crystal, symmetry, method, result
ordered GaAs0.75Sb0.25, Cm, GFN1-xTB (tight binding), volume of the unit cell 404.5 Å³; number of atoms in the cell 16
Sc2Y3B3N8, Pm, DFT-PBEsol, volume of the unit cell 211.6 Å³; number of atoms in the cell 16; volume per atom 13.22 Å³
La2Co2Si2I, I4/mmm, DFT-r2SCAN, volume of the unit cell 316.8 Å³; number of atoms in the cell 14
barium tantalum lead oxide (Ba2TaPbO6), P4/mmm, DFT-r2SCAN, volume of the unit cell 154.6 Å³; number of formula units Z 1
CsMnO2, I-42d, r2SCAN+U, volume of the unit cell 302.6 Å³; number of formula units Z 4; volume per atom 18.91 Å³
PtAu, P-6m2, PET-MAD-S 1.6 (machine-learned potential), volume of the unit cell (Z = 1) 32.98 Å³
intermetallic MnNbZn6, P4/mmm, DFT-r2SCAN, volume of the unit cell 114.7 Å³; number of atoms in the cell 8
SrSb3O6, R-3, DFT-r2SCAN, "volume of the unit cell (hexagonal axes, Z = 6) 906.6 Å³"
TiTaRu2, P4/mmm, DFT-PBEsol, volume of the unit cell (Z = 1) 59.01 Å³
Be8BC2N, P4/mmm, DFT-r2SCAN, volume of the unit cell 83.04 Å³; number of atoms in the cell 12
intermetallic Cs2HgSn, Cmcm, DFT-r2SCAN, volume of the unit cell 746.7 Å³; number of formula units Z 4
ordered WS0.25Se1.75, P3m1, GFN1-xTB (tight binding), volume of the unit cell 222.3 Å³; number of atoms in the cell 12
intermetallic NbNi5, Cmmm, DFT-r2SCAN, volume of the unit cell (Z = 2) 138.1 Å³; volume per atom 11.51 Å³
LiSr2PaS5, Cmc21, r2SCAN+rVV10, volume of the unit cell 865.4 Å³; number of formula units Z 4
potassium ruthenium rhodium phosphide (K2Ru3Rh3P5), I-4m2, r2SCAN+rVV10, volume of the unit cell 473.7 Å³; number of formula units Z 2; volume per atom 18.22 Å³
Ba2LuUO6, Fm-3m, DFT-r2SCAN, volume of the unit cell 650.8 Å³; number of formula units Z 4
YNi4B, P6/mmm, DFT-r2SCAN, volume of the unit cell (12 atoms) 145.8 Å³
intermetallic Cs2AgBi, Cmme, HSEsol, volume of the unit cell 701.1 Å³; number of atoms in the cell 16
rubidium sodium vanadium oxide (Rb3NaV2O7), C2/m, DFT-r2SCAN, volume of the unit cell (26 atoms) 454.2 Å³; volume per atom 17.47 Å³
TaSi3C2Ge2, Cm, MACE-MPA-0 (machine-learned potential), volume of the unit cell (16 atoms) 228.1 Å³; volume per atom 14.26 Å³
calciborite (CaB2O4), -, DFT-r2SCAN, volume of the unit cell (56 atoms) 578.5 Å³; volume per atom 10.33 Å³
scandium tantalum oxide (ScTaO4), I4_1/amd, DFT-HSE06, volume of the unit cell 315.2 Å³; number of atoms in the cell 24; volume per atom 13.13 Å³
yttrium silicide (YSi), P2_1/m, DFT-r2SCAN, volume of the unit cell 86.92 Å³; number of atoms in the cell 4; volume per atom 21.73 Å³
barium magnesium selenide (BaMgSe2), P6_3/mmc, DFT-PBEsol, volume of the unit cell (8 atoms) 213.3 Å³
AuSiP, P6_3mc, r2SCAN+rVV10, volume of the unit cell 120.3 Å³; number of atoms in the cell 6
Zn4Te3O, P-43m, PET-OMat-S (machine-learned potential), volume of the unit cell 194.4 Å³; number of atoms in the cell 8; volume per atom 24.30 Å³
Fe7Ni5, Cmmm, DFT-r2SCAN, volume of the unit cell 272.4 Å³; number of formula units Z 2
B2AlP2As, P3m1, TPSS, volume of the unit cell (6 atoms) 91.86 Å³
C2H6Zn, P2_1/c, r2SCAN+D3(BJ), volume of the unit cell 333.3 Å³; number of atoms in the cell 36
SiC, P-6m2, DFT-PBE, volume of the unit cell 18.27 Å³; number of atoms in the cell 2
thallium silver copper fluoride (Tl2AgCuF6), Fm-3m, r2SCANh, volume of the unit cell 613.6 Å³; number of atoms in the cell 40
rubidium niobium oxide (RbNbO3), R3m, DFT-r2SCAN, volume of the unit cell (hexagonal axes) 205.8 Å³; number of formula units Z 3